When PbFeO(BO₃) (space group Pnma, #62) is calculated with r2SCAN+U, the elastic constant C11 is 64.4 GPa, the elastic constant C12 is 41.9 GPa, the elastic constant C13 is 68.8 GPa, the elastic constant C22 is 201 GPa, the elastic constant C23 is 78.8 GPa and the elastic constant C33 is 115 GPa. When Er2Mn12P7 (space group P-6) is calculated with r2SCAN meta-GGA, the n(Er 5d) per atom summed over filled states is 2.5, the n(Mn 3d) per atom summed over filled states is 5.8, the barycentre of the filled part of the Mn 3d band referenced to the Fermi energy is -2.75 eV, the n(P 3p) per atom summed over filled states is 4.0 and the barycentre of the filled part of the P 3p band referenced to the Fermi energy is -4.83 eV. We ran HSE06 with spin-orbit coupling where it matters, at 300 K on CaGa₂N₂ (space group P6₃/mmc, #194) and found that its hole density-of-states effective mass (HSE06) is 0.72 m₀. We ran r2SCAN with spin–orbit coupling on Ni₉In₂Sn (space group P4/mmm, #123) and found that its spin magnetization is 0.16 T. We ran r2SCAN+rVV10 with HSE06 band edges on the point defect V_N in C₁₆H₈F₄N₂S₂ (space group P2₁/c, #14) and found that its zero-phonon energy for hole capture at a centre of charge -1 is 2.73 eV, its lattice reorganization energy λ (h⁺ capture, initial q = -1) is 0.42 eV, its mean phonon energy Eph for capture of a hole by the -1 charge state is 94 meV, its classical hole capture barrier (q = -1) is 3.20 eV, its PL peak position for radiative hole capture by the -1 charge state is 2.31 eV and its 300 K emission peak width (FWHM) for capture of a VBM hole by the -1 charge state is 0.48 eV. We ran r2SCAN+rVV10 on the (101) facet of La₄Bi₂O (space group I4/mmm, #139) (top layer LaO, then La and, on the other side, top layer La, then Bi) and found that its average surface formation energy is 0.94 J m-2 and its average of the principal surface stresses (mean of both faces, tension positive) is 0.9 N/m. We ran r2SCAN+D3(BJ) on a freestanding sheet of Bi₃S₄ (space group R3̄m, #166) (1L) and found that its cleavage energy is 0.30 J m-2. We ran DFT (PBEsol) on Pb8S5Se3 (space group P-1) and found that its a-axis length is 4.228 Å, its b lattice parameter is 9.463 Å and its lattice parameter c is 11.19 Å.